DFT results

Ru₂CoNi₂Al₃(11-20) surface in R3m, slab thickness = 10.2 Å by r2SCAN+rVV10 → net spin moment 0.44 μB/atom
FeCo₆Pt₁₂ in R-3 by r²SCAN → net spin moment 1.04 μB/atom
TiNi₂Ir in P4/mmm by r²SCAN → net spin moment 0.16 μB/atom
V₁₂Al₃Sn in Pmmm by r²SCAN → net spin moment 0.00 μB/atom
MgMnO₂ in P2₁/m, +1.5% [100]/[010] shear strain by mBJ → net spin moment 0.00 μB/atom
ZrTiFe in Imma by r²SCAN → net spin moment 0.07 μB/atom
Ba₂SrAg₃O₆ in P4/mmm by r²SCAN → net spin moment 0.00 μB/atom
Mg₃PdCu in Cmcm by GGA-PBEsol → net spin moment 0.00 μB/atom
WFeB₂ in Pnma by r²SCAN → net spin moment 0.00 μB/atom
AgCu₂PuCl₈ in P-1 by r2SCAN+U+rVV10 → net spin moment 0.08 μB/atom
K₂Pd₂USe₄ in C2/m by r2SCAN+rVV10 → net spin moment 0.00 μB/atom
Fe₃CoAl₄ in Cmmm by r²SCAN → net spin moment 0.00 μB/atom